Computed values

Within r²SCANh, TiZr<sub>2</sub>Zn<sub>3</sub>N<sub>6</sub> in Pna2<sub>1</sub>, orthorhombic is found to have a calculated band gap of 3.52 eV.
Experiment gives CaTa2O6 (phase not stated) a band gap of 4.0 eV. CaTa2O6 in Pnma (on the r2SCAN structure) was studied in HSE06, changed by as much as spin-orbit coupling changes the semilocal one, where its calculated band gap equals 5.12 eV.
NbMnSr<sub>2</sub>O<sub>6</sub> in I4/mmm, tetragonal was studied in HSE06, where its calculated band gap equals 2.34 eV.
The (010) surface of Cr<sub>2</sub>FeS<sub>4</sub> in C2/m, monoclinic (7.8 Å slab) was studied in PBEsol+DMFT, where its calculated band gap equals 0.00 eV.